Computed values

Compound  Symmetry  Method  Remark  Result
TaZrN2  C2/m, monoclinic  PET-OMAD-S (machine-learned potential)  -  unit cell volume (16 atoms) 176.2 Å³
Cu3Si  I4/mmm, tetragonal  DFT (r2SCAN)  -  unit cell volume (Z = 2) 92.72 Å³
Ir3Ca2As  R-3m, rhombohedral  r²SCAN+rVV10  -  unit cell volume (hexagonal axes, 18 atoms) 314.7 Å³; volume per atom 17.48 Å³
CuFeBC  Amm2, orthorhombic  DFT (LDA)  not the ground state; doubtful  unit cell volume (8 atoms) 62.19 Å³; volume per atom 7.774 Å³
Zn15CdSi8O40  P1, triclinic  DFT (r2SCAN)  -  unit cell volume 878.1 Å³; number of formula units Z 1; volume per atom 13.72 Å³
AlRbC4  P6222, hexagonal  DFT (r2SCAN)  -  unit cell volume (18 atoms) 520.2 Å³; volume per atom 28.90 Å³
VTaSe5  Pm, monoclinic  DFT (PBE)  doubtful: it relaxed to a cell whose proportions differ from the given one's by over 8%  unit cell volume (Z = 1) 217.9 Å³; volume per atom 31.13 Å³
Ti2HfTe6  P-31m, trigonal  rev-vdW-DF2  -  unit cell volume 248.6 Å³; number of atoms in the cell 9
PuTlCl5  C2/c, monoclinic  r²SCAN+rVV10  -  unit cell volume (28 atoms) 819.8 Å³
InCu5Si2Se8  P1, triclinic  HSEsol  -  unit cell volume 1019 Å³; number of atoms in the cell 48
Nb2Hf4KN9  C2, monoclinic  DFT (r2SCAN)  -  unit cell volume 501.4 Å³; number of atoms in the cell 32; volume per atom 15.67 Å³
In6Sb3Te2Se  C2/m  hybrid DFT (HSE06)  -  unit cell volume (Z = 2) 670.9 Å³